r²SCAN+rVV10 predicts that α-TiNBr has a theoretical Eg^dir of 0.89 eV. r²SCAN+rVV10 predicts that Na₂Ba₃ in I4/mmm has a largest atomic magnetic moment of 0.06 μB, a magnetic polarization J of 0.00 T, an abs((N_↑ − N_↓)/(N_↑ + N_↓)) at EF of 0.00 % and a min(E_non-FM) − EFM of -28 meV per magnetic atom. r2SCAN gives Y₂MgHfN in P4/mmm a Hf-site Vzz of -60.5 ×10²¹ V/m², an electric field gradient asymmetry η at the hafnium nucleus of 0.00, a size of the Hf NMR quadrupolar coupling CQ of 4929 MHz, a highest-frequency Hf NQR line of 1056 MHz, a N-site Vzz of -2.26 ×10²¹ V/m² and an electric field gradient asymmetry η at the nitrogen nucleus of 0.00. PET-OMat-S (machine-learned potential) predicts that substitutional cadmium on the palladium site (Cd(Pd)) in Zr₂PdAu₃ in P4mm (substituted fraction x = 1/4) has a substitution energy E_sub of 1.59 eV. r²SCAN+U predicts that V2(PO4)3 in R-3 (remark: the magnetic order is undecided) has a total magnetic moment per atom of 0.06 μB/atom. r²SCAN+rVV10 predicts that LaNiI in P3̄m1 has an energy above hull (E_hull) of 31 meV per atom, a cohesive energy of 4.49 eV atom⁻¹, a crystal density of 6.12 g/cm3 and a formation energy per atom including spin-orbit coupling of -0.958 eV atom⁻¹. r²SCAN with spin–orbit coupling predicts that valence-band holes in BaYAuSe₃ in Cmcm has a highest power factor normalised by the relaxation time at 300 K with a Seebeck coefficient of magnitude no less than 100 microvolts per K of 3.3 ×10¹⁰ W/(m K² s). r²SCAN+U predicts that CuCoAlO4 in P4122 (remark: One compound that might be among its lowest competing phases, Cu5Co19O32 (structure by analogy, space group R3m, with 56 atoms in its primitive cell), went uncalculated, so the energy above the hull may be too low) has an energy above hull (E_hull) of 18 meV per atom. r2SCAN gives B2 VTc a second-order elastic constant C11 of 531 GPa, a second-order elastic constant C12 of 145 GPa and a second-order elastic constant C44 of 108 GPa. r2SCAN gives Cs3NpO4(OH)2·3H2O in C2/c a second-order elastic constant C46 of 1.8 GPa. HSE06 gives the vacancy-yttrium pair (V(O)–Y(Ge)) in α-quartz GeO₂ in P3₁21 (remark: the host may rearrange around Y_Ge–v_O(-1); shallow levels aren't counted) a lowest stable charge state of -1 e. r²SCAN+rVV10 gives a (111)-oriented KSn(C₂O₄)F surface in P2₁/c (outermost layer Sn, subsurface half a plane of O, O, F and K) a theoretical electronic band gap of the surface of 2.82 eV. r2SCAN predicts that LaNiAl3 in I4mm has a closest Ni–Al contact distance of 2.38 Å and a closest La–Al contact distance of 3.17 Å. HSE06 predicts that the aluminum self-interstitial (Alᵢ) in BaAl₂Te₄ in P4/nbm (remark: further charges may be stable) has a (2+/1+) CTL above the VBM of 0.12 eV, a (2+/1+) CTL below the CBM of 2.13 eV, a (1+/0) CTL above the VBM of 2.20 eV and a (1+/0) CTL below the CBM of 0.05 eV. r2SCAN predicts that Rb₂PtF₆ in Fm3̄m has a theoretical VBM–CBM gap of 3.14 eV. HSE06+D3 gives SiS₂ in I4/mcm (keeping the SiSe₂ lattice) an average nearest-neighbor distance ⟨dNN⟩ of 2.157 Å and an avg. NN distance at the S site (2 neighbors) of 2.157 Å. GAM predicts that Ba4BiTe2Br in I4/mmm (remark: without LO-TO splitting) has an ω_max(Γ) of 89 cm-1. LDA predicts that MgScIrCu in F4̄3m has a density of states N(E) averaged over approximately EF ± 0.2 eV of 0.539 states/eV per atom and a mean Fermi velocity ⟨vF⟩ of 5.107 10⁵ m/s. r2SCAN predicts that Sc₄C₂BiS in P6̄m2 has a CIELAB lightness L* of 71, a CIELAB red-green coordinate a* of -1, a CIELAB yellow-blue coordinate b* of 1 and a C* value in CIELAB color space of 2. r2SCAN predicts that Y₃Pd₇Au₂ in R3̄m has an Y 4d electron count per atom (filled states) of 1.8, an EF-referenced center of mass of the occupied Y 4d partial DOS of -2.74 eV, a Pd 4d electron count per atom (filled states) of 9.3, an EF-referenced center of mass of the occupied Pd 4d partial DOS of -2.94 eV, an Au 5d electron count per atom (filled states) of 9.7 and an EF-referenced center of mass of the occupied Au 5d partial DOS of -4.78 eV. r2SCAN gives Y2CoZn in Amm2 a mean atoms-in-molecules (AIM) basin volume for Y of 18.1 Å^3, a mean atoms-in-molecules (AIM) basin volume for Co of 26.6 Å^3 and a mean atoms-in-molecules (AIM) basin volume for Zn of 25.2 Å^3. HSE06+BSE gives Sc₂SbAsO₆ in R3m (ε_biax = -0.8% in the (101̄0) plane) an electron–hole binding energy of the lowest direct excitonic state of 0.583 eV, an energy of the lowest optically active exciton of 4.779 eV and a refractive index n at 589 nm with electron-hole interaction of 2.198. r2SCAN predicts that Sr₂Pt₆AlB in R3̄m has an ε″ (interband, 0.5 eV) of 28, an ε″ (interband, 0.75 eV) of 17, an ε″ (interband, 1 eV) of 15, an ε″ (interband, 1.25 eV) of 25, an ε″ (interband, 1.5 eV) of 28 and an ε″ (interband, 2 eV) of 23. HSE06 predicts that O on Br's site in K8At5Br3 in R-3m has a (1+/0) CTL above the VBM of 1.09 eV, a (1+/0) CTL below the CBM of 2.92 eV, a (0/1-) CTL above the VBM of 1.91 eV and a (0/1-) CTL below the CBM of 2.10 eV.